Sr3Cu2O5 (space group Cmmm) was studied in r2SCAN, where its mass per unit volume equals 5.654 g cm⁻³, its avg. NN distance r_NN equals 2.131 Å, its lattice parameter along the a axis equals 3.975 Å, its unit-cell parameter b equals 20.60 Å, its unit-cell edge length c equals 3.371 Å and its average distance from the Cu site to its 4 nearest neighbors equals 1.970 Å.
Se on the Zn site in ordered Mg0.5Zn0.5Se (space group R3m) (defect formation energy minimized over growth conditions) was studied in r2SCAN+rVV10 with HSE06 band edges, where its defect formation energy at mid-gap equals 1.79 eV.
Mg incorporated on the Ag sublattice in AgCu2SbSe4 (space group I-42m) (1 of 4 replaced) was studied in r2SCAN, where its lattice parameter along the a axis equals 5.844 Å, its unit-cell edge length c equals 11.39 Å, its ⟨d⟩ from the doped site to its 4 NNs equals 2.595 Å and its lattice volume change on a per-atom basis equals 0.647 %.
Within r2SCAN+rVV10 with HSE06 band edges, monolayer Mo0.25W0.75S2 stacked on monolayer WTe2 (remark: this method failed a lab check: barrier for holes) is found to have a valence-band offset (WTe2 minus Mo0.25W0.75S2) of 1.189 eV.
ordered Cd0.75Mg0.25S0.5Se0.5 (space group Cmmm) (uniaxially strained by -0.5% along [010]) was studied in PBEsol, where its computed band-gap energy equals 0.00 eV.
CB electrons in CdSiAsP (space group Cc) was studied in r2SCAN+SOC, where its absolute Seebeck coefficient S(T = 600 K) at doping level N = 1e+18 cm⁻³ equals -482 μV/K, its absolute Seebeck coefficient S(T = 600 K) at doping level N = 1e+19 cm⁻³ equals -291 μV/K, its absolute Seebeck coefficient S(T = 600 K) at doping level N = 1e+20 cm⁻³ equals -153 μV/K and its absolute Seebeck coefficient S(T = 600 K) at doping level N = 1e+21 cm⁻³ equals -86 μV/K.
Within r2SCAN, Y2ScAs3 (space group P-3m1) is found to have an unscreened plasma frequency of 2.06 eV, a root-mean-square Fermi velocity of 6.52 ×10⁵ m/s, a ρλ of 76.4 ×10⁻¹⁶ Ω m², a minimum unscreened plasma frequency of 2.06 eV, a ħω_p (max) of 2.07 eV and a resistivity scaling figure of merit ρλ for the best axis of 76.3 ×10⁻¹⁶ Ω m².
La3Cu7Si4 (space group C2/m) was studied in r2SCAN, where its ΔH_f equals -0.39 eV per atom.
Within r2SCAN with HSE06's shift, amorphous Sn79Ge16Ga5 oxide (remark: a learned potential made the glass) is found to have a computed Tauc bandgap E_g of 2.301 eV and a refractive index n at λ = 633 nm of 2.047.
Within r2SCAN, the (113) surface of Mg2Pd4Ga3 (space group C2/m) (ending in Mg2Pd4Ga3 over Mg2Pd4Ga3) is found to have a surface formation energy of 1.13 J/m2.
Within r2SCAN, a (017)-oriented surface of Sr3Ni4Ge4 (space group Immm) (outermost layer Ni, subsurface Ni and Ge) is found to have a work function φ of 3.40 eV.
Within Boltzmann equation in the hybrid HSE06, Cr2SnSeO8 (space group Cmmm) (temperature: 300) is found to have a mean relative phonon linewidth at room temperature (BTE, HSE06) of 0.80 % and a ratio of coherences' conductivity κ_C to total lattice thermal conductivity at room temperature (Boltzmann equation, HSE06) of 1.00 %.